First-principles data

ZnCN₂ [R-3m, #166] by DFT-r2SCAN → volume of the conventional unit cell (hexagonal axes) 127.1 Å³, number of atoms in the cell 12
Fr3KBr4 [Cmmm] by MS0 → volume of the conventional unit cell (16 atoms) 768.5 Å³
fcc Sb by LAK → volume of the conventional unit cell (4 atoms) 116.9 Å³
Al₂S₃ [C2/m, #12] by DFT-r2SCAN → volume of the conventional unit cell 360.0 Å³, number of atoms in the cell 20
Al₄InCu₃La₂ [P-4m2, #115] by DFT-r2SCAN → volume of the conventional unit cell (Z = 1) 197.8 Å³
CuAu-type BiNa by SevenNet-l3i5 (machine-learned potential) → volume of the conventional unit cell (Z = 1) 58.13 Å³
Al₄C₂SO [Pm, #6] by MACE-MPA-0 (machine-learned potential) → volume of the conventional unit cell 117.1 Å³, number of atoms in the cell 8, volume per atom 14.64 Å³
Bi₃NiRh₄Sr₂ [P-4m2, #115] by DFT-PBEsol → volume of the conventional unit cell (Z = 1) 215.7 Å³
Cd₃TeS₂ [Cc, #9] by r2SCAN+rVV10 → volume of the conventional unit cell (Z = 4) 669.1 Å³
PO₂ [Pnma, #62] by HSE06+D3 → volume of the conventional unit cell (24 atoms) 287.5 Å³
Ga₅Rh₄Mn [P4/mmm, #123] by DFT-r2SCAN → volume of the conventional unit cell (Z = 1) 136.5 Å³
TaSn₃Nd₃PbO₁₄ [P3₁21, #152] by DFT-r2SCAN → volume of the conventional unit cell (66 atoms) 904.2 Å³
Cu₂RhMgSc₄ [R-3m, #166] by DFT-r2SCAN → volume of the conventional unit cell (hexagonal axes, 24 atoms) 437.5 Å³, volume per atom 18.23 Å³
Ba(VO)₂(PO₄)₂·4H₂O [P-1, #2] by r2SCAN+U → volume of the conventional unit cell (Z = 1) 261.6 Å³
AlGaIn₂Sb₄ [Pm, #6] by DFT (LDA) → volume of the conventional unit cell 247.0 Å³, number of formula units Z 1
Pt₃Mg₂O₈ [R-3m, #166] by DFT-r2SCAN → volume of the conventional unit cell (hexagonal axes) 461.0 Å³, number of atoms in the cell 39, volume per atom 11.82 Å³